{"formula": "Pd3Ge", "sg": "Cmcm, orthorhombic", "xc": "DFT-r2SCAN", "zz component of the Ge electric-field-gradient tensor in its principal axis system [×10²¹ V/m²]": 6.87, "electric field gradient asymmetry η at the germanium nucleus": 0.06, "Ge quadrupolar coupling magnitude [MHz]": 32.5, "highest nuclear quadrupole resonance frequency of germanium [MHz]": 5.42}
{"formula": "Pd2MnAl", "sg": "P4/mmm", "xc": "DFT-r2SCAN", "real part ε1 of the complex permittivity for 633 nm light": -2.9, "imaginary part of the dielectric constant at a wavelength of 633 nm": 20}
{"formula": "YAgS2", "sg": "P-3m1, trigonal", "case": "constrained to the YAgSe2 lattice", "xc": "DFT-PBEsol", "min. optical phonon freq. at Γ (imag. as negative) [cm-1]": -51.56, "orientationally averaged electronic relative permittivity εr,∞": 8.293, "static refractive index n(0) averaged over directions": 2.880, "birefringence (ne − no)": -0.035}
{"formula": "Tm3B5O12", "sg": "Pmna, orthorhombic", "xc": "DFT-HSE06", "remark": "4f levels left out", "calculated minimum vertical gap between the valence and conduction bands [eV]": 7.24, "calculated band gap with SOC [eV]": 7.15}
{"formula": "La5Sm3O12", "sg": "P3m1, trigonal", "case": "(11-20) face", "xc": "DFT-r2SCAN", "E_surf [J/m^2]": 1.34}
{"formula": "La2Pd3AuGe4", "sg": "P-4m2, tetragonal", "xc": "DFT-r2SCAN", "zz component of the La electric-field-gradient tensor in its principal axis system [×10²¹ V/m²]": 2.65, "electric field gradient asymmetry η at the lanthanum nucleus": 0.30, "La quadrupolar coupling magnitude [MHz]": 13.2, "highest nuclear quadrupole resonance frequency of lanthanum [MHz]": 2.80}
{"formula": "SrY4Te5", "sg": "R-3m", "xc": "DFT-r2SCAN", "remark": "doubtful", "density of states within about 0.2 eV of the Fermi energy [states/eV per atom]": 0.415}
{"formula": "Sr2MgIrO6", "sg": "I4/m, tetragonal", "xc": "DFT-r2SCAN", "rms atomic displacement of strontium per Cartesian direction at 0 K [Å]": 0.042, "rms atomic displacement of magnesium per Cartesian direction at 0 K [Å]": 0.047, "rms atomic displacement of iridium per Cartesian direction at 0 K [Å]": 0.025, "rms atomic displacement of oxygen per Cartesian direction at 0 K [Å]": 0.060}
{"formula": "CoNi2Te2", "sg": "Ibam", "case": "(110) surface, 10.3 Å film", "xc": "DFT-HSE06", "WF [eV]": 4.52}
{"formula": "Ag2HgSI2", "sg": "Cmc21", "case": "holes", "xc": "HSE06 + spin-orbit coupling", "peak relaxation-time-normalized power factor at room temperature [×10¹⁰ W/(m K² s)]": 6.2, "peak relaxation-time-normalized power factor at 600 K [×10¹⁰ W/(m K² s)]": 17, "peak relaxation-time-normalized power factor at 900 K [×10¹⁰ W/(m K² s)]": 24}
{"formula": "Sn2GeSe3", "sg": "P3m1, trigonal", "case": "neutral selenium on the tin site (site 2 of 2), relative to the pure elements, supercell of 24 atoms", "xc": "DFT-HSE06", "remark": "doubtful: it includes the strain energy of another functional's geometry", "formation enthalpy [eV]": 1.87}
{"formula": "Pd4PtAg5", "sg": "P-1, triclinic", "xc": "DFT-r2SCAN", "worst-axis resistivity scaling figure of merit ρ0 × λ [×10⁻¹⁶ Ω m²]": 18.1}
{"formula": "Sn13O10F6", "sg": "C2/c, monoclinic", "xc": "DFT-r2SCAN", "atomic volume [A^3/atom]": 21.1}
{"formula": "K2Au2SnS4", "sg": "P-1, triclinic", "case": "conduction-band electrons", "xc": "HSE06 + spin-orbit coupling", "Seebeck coefficient at 900 K and a carrier concentration of 1e+18 cm⁻³ [μV/K]": -558, "Seebeck coefficient at 900 K and a carrier concentration of 1e+19 cm⁻³ [μV/K]": -362, "Seebeck coefficient at 900 K and a carrier concentration of 1e+20 cm⁻³ [μV/K]": -183, "Seebeck coefficient at 900 K and a carrier concentration of 1e+21 cm⁻³ [μV/K]": -85}
{"formula": "ZrInAl", "sg": "I41/amd", "xc": "DFT-r2SCAN", "calculated band-gap energy [eV]": 0.00}
{"formula": "nickel nitride (Ni3N)", "sg": "P6_322, hexagonal", "xc": "DFT-r2SCAN", "spectral width of the hyperbolic regime [eV]": 0.00, "mean imaginary part of the interband dielectric function from 800 to 2500 nm": 35}